Simulation summary

## Sc2MgZn3 (P-3m1)
r²SCAN results
product of λ and the phonons' mean square energy in r2SCAN, with any correction for spin-orbit coupling: 129 meV²
logarithmic mean energy of the phonons that couple in r2SCAN, with any correction for spin-orbit coupling: 15.6 meV